{"compound": "Ti2CCl2–monolayer HfS2 interface", "method": "r2SCAN+rVV10", "unrelaxed separation energy per unit area [J/m²]": 0.240, "interfacial separation d_int [Å]": 3.313, "work function Φ of the contact [eV]": 4.638, "change in E_vac after adding the 2D layer [eV]": 0.502}
{"compound": "Pt(111)–monolayer MoSSe (S side down) interface", "method": "r2SCAN+rVV10", "unrelaxed separation energy per unit area [J/m²]": 1.229, "interfacial separation d_int [Å]": 2.338, "work function Φ of the contact [eV]": 5.805, "change in E_vac after adding the 2D layer [eV]": -1.411}
{"compound": "monolayer TiS3 on Mo(110)", "method": "r2SCAN+rVV10", "remark": "the sheet didn't stay whole", "unrelaxed separation energy per unit area [J/m²]": 5.874, "interfacial separation d_int [Å]": 1.789, "work function Φ of the contact [eV]": 4.723, "change in E_vac after adding the 2D layer [eV]": 0.103}
{"compound": "Au(110)–monolayer MoS2 interface", "method": "r2SCAN+rVV10", "unrelaxed separation energy per unit area [J/m²]": 0.773, "interfacial separation d_int [Å]": 2.47, "work function Φ of the contact [eV]": 5.03, "change in E_vac after adding the 2D layer [eV]": -0.319}
{"compound": "VTe2–monolayer Bi2Te3 interface", "method": "r2SCAN+rVV10", "unrelaxed separation energy per unit area [J/m²]": 0.264, "interfacial separation d_int [Å]": 3.611, "work function Φ of the contact [eV]": 4.824}
{"compound": "monolayer PtS2 on As(01-12)", "method": "r2SCAN+rVV10", "unrelaxed separation energy per unit area [J/m²]": 0.350, "interfacial separation d_int [Å]": 3.188, "work function Φ of the contact [eV]": 4.525, "change in E_vac after adding the 2D layer [eV]": 0.370}
{"compound": "Zr(0001)–monolayer MoSSe (Se side down) interface", "method": "r2SCAN+rVV10", "unrelaxed separation energy per unit area [J/m²]": 2.265, "interfacial separation d_int [Å]": 2.044, "work function Φ of the contact [eV]": 4.371, "change in E_vac after adding the 2D layer [eV]": 0.626}
{"compound": "HfTe2–monolayer SnS2 interface", "method": "r2SCAN+rVV10", "unrelaxed separation energy per unit area [J/m²]": 0.220, "interfacial separation d_int [Å]": 3.537, "work function Φ of the contact [eV]": 4.892, "change in E_vac after adding the 2D layer [eV]": 0.315}